DFT results

crystal	space group	case	functional	remark	result
beta-Ga2O3	-	Ca_{Ga}–C_{O} center	r²SCAN	the host may rearrange around C_O–Ca_Ga(+3); C_O–Ca_Ga(+3) may not be converged	metastable charge-state transition level (+2/+3) referenced to the VBM 1.40 eV
polar orthorhombic HfO2	Pca21, No. 29	V_{O}–F_{O} center	PBE0	-	metastable charge-state transition level (-2/-1) referenced to the VBM 5.76 eV; metastable charge-state transition level (-3/-2) referenced to the VBM 5.69 eV
HfZrO4	Pc, No. 7	V_{Zr}–W_{Hf} center, ordered mixed crystal	r²SCAN	some electrons of W_Hf–v_Zr(-7) may be the host's own; W_Hf–v_Zr(-7) may not be converged; a level of W_Hf–v_Zr may be missing	metastable charge-state transition level (-7/-6) referenced to the VBM 4.46 eV
beta-Si3N4	P63/m, No. 176	O_{i}–H_{i} center	HSE06	the host may rearrange around H_i–O_i(-1)	metastable charge-state transition level (-1/0) referenced to the VBM 1.21 eV; metastable charge-state transition level (-1/0) under the CBM 4.56 eV